First-principles data

compound; symmetry; system; theory; remark; result; observed
FeCo₂; C2/m, monoclinic; -; r2SCAN; metallic, and in good metals electrons carry most of the heat; "K/G 1.73; P-wave velocity V_P 6.41 km/s; sound velocity v_T (shear mode) 3.66 km/s; average elastic wave velocity v_m 4.07 km/s; T_Debye 541 K; minimum lattice contribution to the thermal conductivity 1.5 W/m-K"; -
Sr2Y4Sb3N2; I4/mmm; -; r2SCAN+rVV10; -; "optical dielectric constant (real part, 633 nm) 8.0; Im(ε) at 633 nm 6.3"; -
Cu₂ZnGeS₄ (001) deposited on SrMg₂As₂ (0001); -; -; r2SCAN+rVV10 with HSE06 band edges; -; "VBO (Cu₂ZnGeS₄ relative to SrMg₂As₂) -0.640 eV; CBO (Cu₂ZnGeS₄ relative to SrMg₂As₂) -0.836 eV"; -
Tl5CrSe4; C2/m; -; r2SCAN+rVV10; -; Cr-projected spin moment magnitude from a calculation with spin-orbit coupling 3.01 μB; -
CrB₆H₁₆; P1̄, triclinic; -; r2SCAN+rVV10; -; "MFA critical temperature T_c 15 K; Weiss temperature θ_W 15 K; magnon bandwidth 3.8 meV"; -
Ta4Nb3; P6/mmm; on the lattice of Ta4V3; PET-MAD-S 1.6 (machine-learned potential); -; "G_VRH 88.72 GPa; Hill-averaged Young's modulus 236.1 GPa; stiffness matrix element C11 378.5 GPa; stiffness matrix element C12 171.7 GPa; stiffness matrix element C13 158.7 GPa; stiffness matrix element C33 355.6 GPa"; -
Mo₂RhB₂; Immm, orthorhombic; -; r2SCAN; -; "Mo 4d orbital occupancy per atom 5.1; occupied Mo 4d band centre relative to E_F -3.28 eV; Rh 4d orbital occupancy per atom 8.1; occupied Rh 4d band centre relative to E_F -3.87 eV; B 2p orbital occupancy per atom 2.5; occupied B 2p band centre relative to E_F -4.83 eV"; -
LaIr2Ga3; Cmcm; 193Ir Mössbauer spectrum; r2SCAN; -; isomer shift at Ir nuclei with respect to a metallic Ir absorber -0.30 mm/s; -
K₃Ir₉In₃Sn₈; P6̄m2, hexagonal; -; r2SCAN+rVV10; -; V/N 24.2 Å3/atom; -
hexagonal antiperovskite Ba₃SbN; P6₃/mmc, hexagonal; carbon substituting for nitrogen (C(N)); r2SCAN+rVV10 with HSE06 band edges; -; "0–0 transition energy for hole capture starting from charge state -1 0.85 eV; lattice reorganization energy λ (h⁺ capture, initial q = -1) 0.33 eV; average phonon energy ⟨ħω⟩ for hole trapping at a defect of charge -1 32 meV; HR factor S, lower limit (h⁺ capture, charge state -1) 10.4; classical barrier for nonradiative hole capture in charge state -1 0.20 eV; PL band maximum ħω_max for radiative capture of a VBM hole in charge state -1 0.52 eV"; -
Rh₃Te₄; Fd3̄m, cubic; -; HSE06; -; theoretical band-gap energy 0.00 eV; Rh3Te4 (Cr3S4 type, C2/m): band gap = 0 eV (metallic, no gap)
CuRhGeS₄; Imma, orthorhombic; -; r2SCAN; -; "copper phonon band centre 129 cm⁻¹; rhodium phonon band centre 210 cm⁻¹; germanium phonon band centre 180 cm⁻¹; sulfur phonon band centre 299 cm⁻¹"; -
VNb₂TaC₄; Pmmm, orthorhombic; -; r2SCAN+D3(BJ)-ATM; -; theoretical band-gap energy 0.00 eV; -
CaAl₂Te₄; I422, tetragonal; -; r2SCAN+rVV10; -; "elastic stiffness constant C11 37.6 GPa; elastic stiffness constant C12 29.4 GPa; elastic stiffness constant C13 17.2 GPa; elastic stiffness constant C33 88.4 GPa; elastic stiffness constant C44 21.7 GPa; elastic stiffness constant C66 19.1 GPa"; -
TiPd4Cu5; P-1; -; r2SCAN; -; "volume-normalised absorption cross-section of a small spherical particle in water over 400–700 nm 13 μm²/μm³; volume-normalised absorption cross-section of a small spherical particle in water over 700–1350 nm 3.6 μm²/μm³"; -
LaZn₂Ge₂; I4/mmm, tetragonal; -; r2SCAN; -; "elastic stiffness constant C11 149 GPa; elastic stiffness constant C12 36.1 GPa; elastic stiffness constant C13 59.9 GPa; elastic stiffness constant C33 104 GPa; elastic stiffness constant C44 14.9 GPa; elastic stiffness constant C66 41.8 GPa"; -
ScCrC₂; Pmmn, orthorhombic; -; r2SCAN; -; "ρ_calc 4.87 g/cm3; energy above the convex hull of competing phases 21 meV per atom; cohesive energy 6.05 eV/atom; total density of states (TDOS) at E_F 0.18 per eV per atom"; -
Na₂Ni(SeO₄)₂·2H₂O; P1̄, triclinic; at 300 K; r2SCAN+U; -; "κ_L along a in a single 100 nm grain 2.4 W/m-K; b-axis lattice thermal conductivity of a single 100 nm grain 1.8 W/m-K; lattice thermal conductivity along the c axis within a single 100 nm grain 1.3 W/m-K"; -
Sn₅Si₃; P4̄m2, tetragonal; -; MACE-MPA-0 (machine-learned potential); -; bulk modulus B 53 GPa; -
LaMnFeSi₂(100) surface; I4̄m2, tetragonal; 7.9 Å film; HSEsol; -; E_vac − E_F 3.76 eV; -
Zr₄Co₄Si₇; I4/mmm, tetragonal; -; r2SCAN; -; "shear modulus 127 GPa; E-modulus 311 GPa; Poisson ratio 0.22; ρ_calc 6.33 g/cm3; bulk modulus under hydrostatic loading 188 GPa; universal anisotropy index (5G_V/G_R + K_V/K_R − 6) 0.07"; -
SrLaAuTe₂S; Cmcm, orthorhombic; -; r2SCAN+rVV10; -; "mean atoms-in-molecules (AIM) basin volume for Sr 20.0 Å3; mean atoms-in-molecules (AIM) basin volume for La 21.6 Å3; mean atoms-in-molecules (AIM) basin volume for Au 25.1 Å3; mean atoms-in-molecules (AIM) basin volume for Te 39.9 Å3; mean atoms-in-molecules (AIM) basin volume for S 26.5 Å3"; -
1T'-TaTe2; C2/m; -; r2SCAN+D4; -; "barrier height for layer gliding 3.18 meV Å⁻²; interlayer slip barrier (harder-to-shear interface if there are two) 3.18 meV Å⁻²"; -
La3Pt3Al8; C2/m; -; r2SCAN; -; "bandwidth of hyperbolic dispersion 0.00 eV; mean interband ε″ (800–2500 nm) 39"; -